Calculated properties

With vdW-DF-C09, we obtain for Co1 Fe3 Mn1 (I4mm) a density of states within about 0.2 eV of the Fermi level of 0.871 states/eV per atom, a spin polarisation near the Fermi level of 27.66 % and a largest spin moment on one atom of 2.550 μB.
With PBEsol+SOC, we obtain for chromium gallium carbide (C2/m) a density of states within about 0.2 eV of the Fermi level of 0.838 states/eV per atom, a largest spin moment on one atom of 0.952 μB and a largest orbital moment on one atom, in size of 0.006 μB.